| crystal | symmetry | method | result |
|---|---|---|---|
| Amm2 KNbO3(100) on Pm-3m BaSnO3(100) | - | r2SCAN+rVV10 with HSE06 band edges | valence band offset of the film with respect to the substrate -1.05 eV; conduction band offset of the film with respect to the substrate -0.343 eV |
| KAgPtF<sub>6</sub> | P312, No. 149 | r²SCAN | unit-cell edge length a 6.010 Å; unit cell dimension c 5.024 Å; density 4.819 g/cc; mean distance to the closest neighbouring atom 2.087 Å; smallest first-neighbour distance of potassium 2.652 Å; maximum first-shell bond length around potassium 2.652 Å |